Calculations on triclinic Pd2SiGeS8 in P-1 with PET-OMAD-S+D3(BJ) (machine-learned potential) yield a conventional cell volume of 207.9 Å³, a number of formula units Z of 1 and a volume per atom of 17.33 Å³.
With PBE, we obtain for tetragonal InAlSb2 in P-4m2 a cell volume of 131.7 Å³ and a number of atoms in the cell of 4.
Calculations on orthorhombic Y2GaSn2 in Immm with PBEsol yield a volume of the conventional unit cell of 246.8 Å³ and a number of formula units Z of 2.
Calculations on wurtzite indium antimonide with PBE yield a unit-cell volume of 146.0 Å³ and a number of atoms in the cell of 4.
With PET-MAD-S 1.6 (machine-learned potential), we obtain for orthorhombic Cu3PBi in Pmm2 (remark: doubtful: it relaxed to a cell whose proportions differ from the given one's by over 8%) a unit cell volume of 90.56 Å³, a number of atoms in the cell of 5 and a volume per atom of 18.11 Å³.
With r2SCAN, we obtain for trigonal LiCo6Ni4 in P-3m1 a volume of the conventional unit cell of 118.1 Å³, a number of formula units Z of 1 and a volume per atom of 10.74 Å³.
Calculations on orthorhombic Hf16Ti6IrNbO48 in Cmmm with r2SCANh yield a conventional cell volume (Z = 2) of 1706 Å³.
Calculations on ZrTiN2 in Pmmn with PET-OMAD-S (machine-learned potential) yield a unit cell volume of 84.70 Å³, a number of formula units Z of 2 and a volume per atom of 10.59 Å³.
Calculations on tetragonal MgLaPd2Si in I-4m2 with LDA yield a volume of the conventional unit cell of 188.4 Å³, a number of atoms in the cell of 10 and a volume per atom of 18.84 Å³.
With PET-OMat-S+D3(BJ) (machine-learned potential), we obtain for PbSb2O6-type strontium metaantimonate a unit cell volume (9 atoms) of 132.1 Å³ and a volume per atom of 14.67 Å³.
Calculations on orthorhombic TiTa5W6 in Immm with EAM (force field) yield a volume of the unit cell of 401.8 Å³ and a number of atoms in the cell of 24.
With r2SCAN, we obtain for monoclinic Hf3Zn4Al2 in C2/m a cell volume (18 atoms) of 302.0 Å³.